Calculated properties

According to r2SCAN, calcium metaantimonate (CaSb2O6) [P6_3/mcm, no. 193] has a total spin moment of 0.00 μB/formula unit.
At the r2SCAN level, Ni4Cu3Al [I4/mmm, no. 139] shows a magnetic moment per formula unit of 0.00 μB.